Ga on Al's site in amorphous Al2SiO5 was studied in hybrid DFT (HSE06) (remark: this method failed its lab check; a learned potential made the glass; HSE06 spreads holes too much in silica; the carrier often lies away from the defect), where its site-to-site spread (1σ) of the (+1/0) transition level above the valence band maximum equals 0.28 eV.
Zr on Si's site in amorphous Si2N2O was studied in hybrid DFT (HSE06) (remark: this method failed its lab check in oxides; a learned potential made the glass; the carrier often lies away from the defect), where its site-to-site spread (1σ) of the (+1/0) transition level above the valence band maximum equals 0.36 eV.
Substitutional Bi on the Ti site (Bi_Ti) in a-Ti33.33O66.67 was studied in hybrid DFT (HSE06) (remark: this method failed its lab check; a learned potential made the glass), where its site-to-site spread (1σ) of the (+1/0) transition level above the valence band maximum equals 0.26 eV, its site-to-site spread (1σ) of the (0/-1) transition level above the valence band maximum equals 0.16 eV and its site-to-site spread (1σ) of the (+1/-1) transition level above the valence band maximum equals 0.20 eV.
Substitutional F on the O site (F_O) in a-Ta28.57O71.43 was studied in hybrid DFT (HSE06) (remark: this method failed its lab check; a learned potential made the glass), where its site-to-site spread (1σ) of the (+1/0) transition level above the valence band maximum equals 0.13 eV.
Interstitial F in amorphous HfSiO4 was studied in hybrid DFT (HSE06) (remark: this method failed its lab check; a learned potential made the glass; the carrier often lies away from the defect), where its site-to-site spread (1σ) of the (0/-1) transition level above the valence band maximum equals 0.22 eV.
Within hybrid DFT (HSE06), substitutional Nb on the Zr site (Nb_Zr) in a-Zr16.67Si16.67O66.67 (remark: this method failed its lab check; a learned potential made the glass) is found to have a site-to-site spread (1σ) of the (+1/0) transition level above the valence band maximum of 0.50 eV and a site-to-site spread (1σ) of the (0/-1) transition level above the valence band maximum of 0.34 eV.
Interstitial H in amorphous HfO2 was studied in hybrid DFT (HSE06) (remark: this method failed its lab check; a learned potential made the glass; the carrier often lies away from the defect), where its site-to-site spread (1σ) of the (+1/0) transition level above the valence band maximum equals 0.17 eV and its site-to-site spread (1σ) of the (0/-1) transition level above the valence band maximum equals 0.46 eV.
Within hybrid DFT (HSE06), substitutional La on the Si site (La_Si) in a-Si33.33O66.67 (remark: this method failed its lab check; a learned potential made the glass; HSE06 spreads holes too much in silica) is found to have a site-to-site spread (1σ) of the (0/-1) transition level above the valence band maximum of 0.33 eV.